r²SCAN gives the (011̄1) surface of Cs₃NaMo₂O₈ in #164 (terminated by half a plane of Cs, with O beneath) a filled surface states above valence top of 0.33 eV and a tensile surface stress averaged over directions of 0.4 N/m.

r²SCAN gives Ta₄AuC₂As in #187 an energy of formation of -0.6 eV per atom.

r2SCAN + spin-orbit coupling predicts that NaCaMnO₄ in #63 has an orbital moments (spins along a, Mn) of -0.021 μB and an orbital moments (spins along b, Mn) of -0.024 μB.

r2SCAN+rVV10 predicts that Ba₄P₂S in #227 has a vibrational free energy (50 K) of 21 meV/atom, a vibrational free energy (100 K) of 14 meV/atom, a vibrational free energy (200 K) of -13 meV/atom, a vibrational free energy (298 K) of -52 meV/atom, a vibrational free energy (600 K) of -216 meV/atom and a vibrational free energy (1000 K) of -493 meV/atom.